First-principles data

h-lithium manganese borate by r2SCAN+U and HSE06 -> strongest IR peak position 1232 cm-1, absolute infrared intensity of the most intense band 2356 km/mol, IR intensity summed over all modes 4062 km/mol, highest polar longitudinal optical phonon frequency 1379 cm-1
trigonal Pt$_{2}$RuTiSi$_{5}$ (space group P3m1) by PET-OMat-S (machine-learned potential) -> mean atomic volume 16.2 Å³/atom
pyrite-type osmium diselenide by r2SCAN meta-GGA -> vibrational free energy at 50 K 37 meV atom⁻¹, vibrational free energy at 100 K 35 meV atom⁻¹, vibrational free energy at 200 K 20 meV atom⁻¹, vibrational free energy at 298 K -4 meV atom⁻¹, vibrational free energy at 600 K -121 meV atom⁻¹, vibrational free energy at 1000 K -336 meV atom⁻¹
Ni5Zn2Ga (space group I4/mmm) by r2SCAN meta-GGA -> CIELAB lightness 81, colour parameter a* 0.00, colour coordinate b* 11, CIELAB chroma C* 11
monoclinic lanthanum oxyhydroxide (space group P2$_{1}$/m) by r2SCAN meta-GGA -> magnitude of C$_{Q}$(H) 0.316 MHz, max. NQR freq. (H) 0.237 MHz
orthorhombic Ga$_{6}$Mg$_{2}$Ca (space group Immm) by r2SCAN meta-GGA -> formation energy -0.29 eV atom⁻¹
tetragonal ZnNi$_{4}$Sr$_{2}$Sb$_{3}$ (space group P$\bar{4}$m2) by r2SCAN meta-GGA -> reflectivity (450 nm) 34 %, reflectivity (550 nm) 47 %, reflectivity (633 nm) 57 %, reflectivity (650 nm) 57 %
monoclinic Pd$_{5}$RhSc$_{4}$ (space group C2/m) by r2SCAN meta-GGA -> (ρλ)_max (worst transport axis) 22.2 ×10⁻¹⁶ Ω m²
rhombohedral NbHf$_{2}$LaC$_{2}$N$_{2}$ (space group R$\bar{3}$m) by r2SCAN, harmonic -> minimum optical phonon frequency at q = 0 (r2SCAN, imaginary given as negative) 86 cm-1, highest zone-centre mode frequency from r²SCAN, neglecting LO–TO splitting 673 cm-1, lowest cell-doubling phonon frequency (r2SCAN, negative if imaginary) 51 cm-1, largest imaginary phonon frequency (r2SCAN, given as negative, 0 if none) 0 cm-1, upper limit of the r2SCAN phonon spectrum 673 cm-1, average phonon frequency (r2SCAN) 333 cm-1
rhombohedral SnPbS$_{2}$ (space group R$\bar{3}$m) by DFT (PBEsol) -> min. optical phonon freq. at Γ (imag. as negative) 48.04 cm-1
Rb2PbRh3F12 (space group R-3m) by r2SCAN meta-GGA -> bandgap calculated with spin–orbit coupling (SOC) 0.00 eV
orthorhombic GaZn$_{5}$Ba$_{6}$ (space group Cmmm) by r2SCAN meta-GGA -> avg. Bader vol. (Ba) 31.1 Å³, avg. Bader vol. (Zn) 36.2 Å³, avg. Bader vol. (Ga) 39.6 Å³